First-principles data

r²SCAN+rVV10 run on amorphous (ZnO)0.703(WO3)0.216(Ga2O3)0.081 (remark: a learned potential made the glass) finished: harmonic phonon specific heat at 500 K = 0.487 kJ/(kg K), harmonic phonon specific heat at 600 K = 0.503 kJ/(kg K)
r2SCAN run on C3 Cu3 Hf2 V4 (space group C2/c) finished: C 2p orbital occupancy per atom = 3.3, DOS-weighted average of E − E_F over occupied C 2p states = -4.31 eV
r2SCAN run on CsAgIrF6 (space group C2) finished: effective valence band density of states (300 K) = 1.4e+21 per cm³, splitting between the top valence band and the next same-spin band = 0.03 eV, absolute VBM↑–VBM↓ separation = 0.22 eV
r2SCAN run on B3 C1 V3 (space group Cmcm), (001) surface plane, 5.9 Å film finished: surface energy = 3.62 J/m^2
r2SCAN run on BaCa3 (space group Pm-3m) finished: electric field gradient V_zz at Ba = 0.00 ×10²¹ V/m², electric field gradient V_zz at Ca = -0.53 ×10²¹ V/m², electric field gradient asymmetry η at the calcium nucleus = 0.00, Ca quadrupolar coupling constant C_Q (absolute value) = 0.520 MHz, highest nuclear quadrupole resonance frequency of calcium = 0.111 MHz
PBEsol run on manganese(II) carbodiimide (space group P-6m2) finished: ρ_calc = 3.599 g cm⁻³, avg. NN distance r_NN = 1.477 Å, unit-cell edge length a = 3.261 Å, unit cell dimension c = 9.516 Å, average Mn-site bond length (6 nearest neighbors) = 2.201 Å
r²SCAN+rVV10 run on FrAs4O6At (space group P6/mmm) finished: E_hull = 0.0 meV/atom, ρ_calc = 5.66 g cm⁻³, formation energy per atom including spin-orbit coupling = -1.365 eV/atom
r2SCAN run on Ca4 Ge1 Si1 (space group R-3m) finished: electron density-of-states effective mass = 0.96 m_0, N_c at 300 K = 2.4e+19 per cm³, energy distance from the lowest conduction band to the next = 1.32 eV, hole effective mass m_p* = 2.5 m_0, hole DOS mass m_dh = 19 m_0, effective valence band density of states (300 K) = 2.1e+21 per cm³